DFT results

With r²SCAN, we obtain for YPdAl5 (space group P4/mmm) (-1% uniaxial strain along [100]) a volume of 18.1 Å³ per atom. With LDA, we obtain for Ti2TaMoCu2 (space group P4mm) (1 + 1 superlattice) (remark: doubtful: it includes the strain energy of another functional's geometry) a formation energy of -0.14 eV per atom. Calculations on TaNb6Al (space group Pm-3) with r²SCAN yield a permittivity at 633 nm (ε1) of -7.7 and a permittivity at 633 nm (ε2) of 31. Calculations on Rb$_{3}$Sc$_{2}$Br$_{9}$ (space group P6$_{3}$/mmc, No. 194) with r2SCAN+rVV10 yield a volume of 32.5 Å³ per atom. Calculations on V$_{2}$O$_{5}$ (space group C2/m, No. 12) with PBEsol yield a lowest optical phonon at the zone centre (negative if imaginary) of -152.6 cm⁻¹. With HSE06, we obtain for a Cl-for-O substitution (Cl$_\text{O}$) in non-crystalline Si$_{36.36}$O$_{45.45}$N$_{18.18}$ (average over sites, Fermi level at the valence band maximum, referenced to the Cl$_{2}$ and O$_{2}$ molecules) (remark: this method failed its lab check in oxides; a learned potential made the glass; HSE06 spreads holes too much in silica; the carrier often lies away from the defect) a formation energy (charge 0) of 5.18 eV and a formation energy (charge -1) of 7.72 eV. With r2SCAN shifted to the HSE06 gap with spin–orbit coupling, we obtain for BiInS (space group C2/m) a refractive index at 589 nm (along b) of 3.52, a refractive index at 589 nm (nearly perpendicular to the bc plane) of 3.36 and a refractive index at 589 nm (at 7° from c) of 4.02. With r²SCAN, we obtain for the (011) surface of BaAg$_{2}$VS$_{4}$ (space group I222, No. 23) (terminated by a half layer of Ba, with S beneath) a tensile surface stress averaged over directions of 0.2 N/m.